DFT results

Formula, Symmetry, Case, Theory, Remark, Result, measured
calcium indium arsenide (Ca3In2As4), No. 58, "interstitial In, in the growth that favours it most", r²SCAN+rVV10 with HSE06 band edges, -, "defect formation energy ΔHD,q (q = +3, EF = EV) 1.46 eV; defect formation energy ΔHD,q (q = +2, EF = EV) 1.67 eV; defect formation energy ΔHD,q (q = +1, EF = EV) 1.97 eV; defect formation energy ΔHD,q (q = 0, EF = EV) 2.84 eV", -
C2H5N5, P21/c, -, r²SCAN+rVV10, -, me* (DOS) 1.9 m₀; effective density of states in the conduction band at 300 K 6.7e+19 cm⁻³; energy separation to the next conduction band 0.03 eV; mh 7.6 m₀; DOS effective mass m*_DOS (holes) 13 m₀; Nv at 300 K 1.2e+21 cm⁻³, -
lanthanum gallium oxide (La3GaO), No. 221, -, r²SCAN+rVV10, -, bulk modulus 75 GPa, -
potassium actinium uranium sulfide (K2Ac2US6), No. 12, -, HSE06 hybrid DFT, -, calculated band-gap energy 2.77 eV, -
tavorite LiFe(SO4)F, -, -, r²SCAN+U, -, shear modulus 26.4 GPa; Young's modulus 69.2 GPa; Poisson's ratio ν 0.31; calculated density 3.23 g/cm3; bulk modulus 57.6 GPa; A^U 1.1, density 3.23 g/cm³ (triclinic)
Sr4BiI5, C2/m, "interstitial Bi, in the growth that favours it most", r²SCAN+rVV10 with HSE06 band edges, further charges may be stable, "defect formation energy ΔHD,q (q = +3, EF = EV) 1.16 eV; defect formation energy ΔHD,q (q = +2, EF = EV) 0.90 eV; defect formation energy ΔHD,q (q = +1, EF = EV) 1.47 eV; defect formation energy ΔHD,q (q = 0, EF = EV) 2.62 eV; defect formation energy ΔHD,q (q = -1, EF = EV) 2.81 eV; defect formation energy ΔHD,q (q = -2, EF = EV) 4.67 eV", -
gallium aluminum arsenide (Ga2AlAs3), No. 36, -, PBEsol+D3, -, hole effective mass mh* harmonically averaged over directions 0.173 m₀, -
KH3PO3F, No. 14, electrons in the conduction band, HSE06 + SOC, -, maximum power factor per unit relaxation time (PF/τ) at 300 K 10 ×10¹⁰ W/(m K² s); maximum power factor per unit relaxation time (PF/τ) at 600 K 22 ×10¹⁰ W/(m K² s); maximum power factor per unit relaxation time (PF/τ) at 900 K 29 ×10¹⁰ W/(m K² s), -